Computed values

| compound | symmetry | system | functional | remark | result |
|---|---|---|---|---|---|
| monoclinic Ti$_3$CS$_3$ | #11 | - | r²SCAN | - | imaginary dielectric function ε$_2$ (interband only) at 0.5 eV 10; imaginary dielectric function ε$_2$ (interband only) at 0.75 eV 11; imaginary dielectric function ε$_2$ (interband only) at 1 eV 20; imaginary dielectric function ε$_2$ (interband only) at 1.25 eV 19; imaginary dielectric function ε$_2$ (interband only) at 1.5 eV 14; imaginary dielectric function ε$_2$ (interband only) at 2 eV 13 |
| rhombohedral TlGe$_3$SbTe$_5$ | #160 | - | r2SCAN+rVV10 | - | net spin moment 0.00 μ_B/atom |
| LaPd9Bi2 | P4/mmm | - | r²SCAN | - | ε′(633 nm) -0.92; imaginary part of the dielectric constant at a wavelength of 633 nm 29 |
| CrMo2O6 | P42/mnm | - | HSE | - | calculated direct gap E$_g$^dir 1.16 eV; calculated density 5.98 g/cm^3 |
| monoclinic InSb$_2$Se$_4$Cl | #12 | - | r2SCAN+rVV10 | - | calculated band gap 1.26 eV |
| BaCoTeO6 | C2 | - | r2SCAN+U and HSE06 | - | elastic constant C$_{11}$ 217 GPa; elastic constant C$_{12}$ 92.3 GPa; elastic constant C$_{13}$ 57.6 GPa; elastic constant C$_{22}$ 211 GPa; elastic constant C$_{23}$ 56.4 GPa; elastic constant C$_{33}$ 133 GPa |
| tetragonal AlCrV | #107 | (1 1 0) facet | r²SCAN | - | work function φ 4.75 eV |
| trigonal PdK$_2$C$_2$ | #164 | evaluated at temperature T = 300 K | r²SCAN | - | median speed of the phonons responsible for heat conduction along the hardest heat-flow direction 1.5 km/s; median lifetime of heat-carrying phonons along the direction of lowest thermal conductivity 11 ps |
| orthorhombic Be$_2$PN$_3$ | #36 | external pressure of 10 GPa | HSE | - | calculated band gap 6.31 eV |
| La4CoFeTi2Ge2N6 | P-4m2 | - | r²SCAN | - | calculated band gap 0.00 eV |
| trigonal BaSb$_2$O$_6$ | #162 | - | HSE | - | formation energy from the elements -1.93 eV/atom |
| K2Li2CeSe4 | C2/m | - | r2SCAN+rVV10 | - | effective electron mass in the b direction 24 m₀ |
| cubic InPtTiLi | #216 | - | MACE-MPA-0 (machine-learned potential) | - | average volume per atom 16.1 Å3/atom |
| tetragonal Au$_2$Sr$_5$O$_8$ | #139 | evaluated at temperature T = 300 K | r²SCAN | - | percentage ratio of third-order to harmonic forces under classical thermal sampling 17; percentage contribution of four-phonon processes to the scattering of heat-carrying phonons 9; tunnelling contribution as a percentage of thermal conductivity 9 |
| rhombohedral La$_2$OSeF$_2$ | #166 | hole trapped by its own lattice distortion | r²SCAN | - | trapping energy 0.22 eV; energy level above the valence band maximum 0.72 eV; energy cost of the lattice distortion 0.50 eV |
| orthorhombic PuNiBaSe$_3$ | #63 | - | r2SCAN+rVV10 | - | net spin moment 0.67 μ_B/atom |
| LiGeBiS3 | P3m1 | - | GGA-PBEsol | - | calculated band gap 0.88 eV |
| orthorhombic Re$_2$BiKO$_6$ | #31 | - | r2SCAN+rVV10 | - | highest magnetic moment on any atom 1.07 μ_B; μ$_{0M}$ 0.00 T |
| SmCoAsO | P4/nmm | - | r²SCAN | - | imaginary dielectric function ε$_2$ (interband only) at 3 eV 3.9; imaginary dielectric function ε$_2$ (interband only) at 5 eV 8.2 |
| tetragonal V$_4$BaO$_9$ | #85 | - | r2SCAN+U | - | compression modulus 51 GPa |
| tetragonal NbTi$_2$Zr$_2$Sr$_5$N$_{10}$ | #75 | - | r2SCAN+rVV10 | - | net spin moment 0.00 μ_B/atom |
| YS2 | C2/m | - | r²SCAN | - | vibrational contribution to the free energy at 50 K 39 meV atom⁻¹; vibrational contribution to the free energy at 100 K 37 meV atom⁻¹; vibrational contribution to the free energy at 200 K 22 meV atom⁻¹; vibrational contribution to the free energy at 298 K -3 meV atom⁻¹; vibrational contribution to the free energy at 600 K -120 meV atom⁻¹; vibrational contribution to the free energy at 1000 K -334 meV atom⁻¹ |
| orthorhombic Cu$_2$SrO$_3$ | #65 | - | PBEsol+U | without LO-TO splitting | maximum zone-center phonon frequency (no LO-TO splitting) 589 1/cm |
| K(110) on Ti-ended Ti5Si3(10−11) (Mn5Si3 structure) | - | - | r2SCAN+rVV10 | - | work of interfacial separation per unit area 0.92 J m⁻²; metal–substrate work of adhesion W$_a$ (not exceeding 2σ_metal) 0.26 J m⁻²; Young–Dupré contact angle 0 °; film–substrate separation 2.31 Å |
| Y2P4O13 | C2221 | - | r²SCAN | - | E_above_hull 7 meV atom⁻¹; cohesion energy 6.00 eV/atom; calculated density 3.23 g/cm^3 |
| orthorhombic AlBiO$_3$ | #26 | - | r²SCAN | - | max. EO coefficient r$_{ij}$ 11.5 pm/V; (n³r)_max 132 pm/V; maximum n³r/ε with ε along the applied field 5.50 pm/V |
| NiRh2Sn6 | P21/c | - | r²SCAN | - | N_3d(E$_F$) of Ni in states/(eV·Ni atom) 0.34; N_4d(E$_F$) of Rh in states/(eV·Rh atom) 0.38; N_5s(E$_F$) of Sn in states/(eV·Sn atom) 0.064; N_5p(E$_F$) of Sn in states/(eV·Sn atom) 0.27 |
| hexagonal Hg$_2$La | #191 | - | r²SCAN | - | compression modulus 57 GPa |
| triclinic MoMg$_3$N$_4$ | #1 | - | r²SCAN | - | formation energy from the elements -0.90 eV/atom |
| monoclinic SnFe$_2$Sb$_2$ | #15 | - | HSE | - | calculated band gap 0.00 eV |
| monoclinic Mn$_2$CuLiO$_6$ | #8 | - | r2SCAN+U | - | calculated direct gap E$_g$^dir 1.04 eV |
| orthorhombic Na$_2$CsH$_2$F | #71 | (0 1 0) facet, 6.9 Å thick layer | r2SCAN+rVV10 | - | VBM depth below vacuum 4.34 eV |